When L12 Pd3Fe is calculated with DFT (PBE), the magnetic moment is 4.32 μB per formula unit. We ran DFT (r2SCAN) on PtHgCd (P-62m) and found that its total magnetic moment is 0.00 μB per formula unit. When Nb3As (P42/n) is calculated with DFT (r2SCAN), the total spin moment is 0.00 μB/formula unit. We ran r2SCAN+rVV10 on CaBr2 (calcium dibromide) (P-3m1) and found that its M_tot per f.u. is 0.00 μB. We ran MGGAC on CoWF6 (R-3) and found that its magnetic moment is 1.00 μB/formula unit. When Co7Sn (Fm-3m) is calculated with DFT (r2SCAN) (remark: another spin order may be lower), the total magnetic moment is 11.56 μB per formula unit. When GaAl6Sb7 (I-4m2) is calculated with r2SCAN+rVV10, the total magnetic moment is 0.00 μB/formula unit. We ran r2SCANh on LiCdFeF6 (P-31c) and found that its M_tot per f.u. is 0.00 μB. When pyrite FeS2 (Pa-3) is calculated with r2SCAN+D4, the net magnetic moment is 0.00 μB/formula unit. We ran r2SCAN+rVV10 on CaTh2Bi3 (Immm) and found that its total spin moment per formula unit is 0.00 μB. We ran hybrid DFT (HSE06) on wurtzite aluminum monophosphide (P63mc) and found that its magnetic moment per formula unit is 0.00 μB. We ran DFT (r2SCAN) on Y4Co3C5 (C2/m) and found that its total magnetic moment is 1.0 μB per formula unit. When La2PS (R-3m) is calculated with r2SCAN+rVV10, the total magnetic moment is 0.00 μB per formula unit. When BiSbAs (P-3m1) is calculated with r2SCAN+rVV10, the net magnetic moment is 0.00 μB per formula unit. When CuZnTaTe4 (I222) is calculated with r2SCAN+rVV10, the total magnetic moment is 0.00 μB per formula unit. When In2TeO5 (Pnma) is calculated with DFT (r2SCAN), the magnetic moment is 0.00 μB/formula unit. We ran PBE0 on Ca2ThF8 (I4/mmm) and found that its total spin moment is 0.00 μB per formula unit. We ran DFT (r2SCAN) on Ac3Cu3Sb4 (I-43d) and found that its magnetic moment is 0.00 μB/formula unit. We ran DFT (r2SCAN) on LiBa2LaPb2 (P-4m2) and found that its total spin moment is 0.00 μB per formula unit. When RbFeCrSe2 (I-4m2) is calculated with DFT (r2SCAN) (remark: the magnetic order is undecided), the net moment is 1.0 μB/formula unit. We ran DFT (r2SCAN) on Li2Ca3N6 (P63/mcm) (remark: the magnetic order is undecided) and found that its magnetic moment is 0.29 μB per formula unit. When Ba2SnTe3 (C2/c) is calculated with r2SCAN+rVV10, the total magnetic moment per formula unit is 0.00 μB. When VSnS3Se (P3m1) is calculated with DFT (PBEsol) (remark: another spin order may be lower), the net magnetic moment is 1.02 μB per formula unit. We ran r2SCAN+rVV10 on In3GaBi4 (P-43m) and found that its total spin moment per formula unit is 0.00 μB.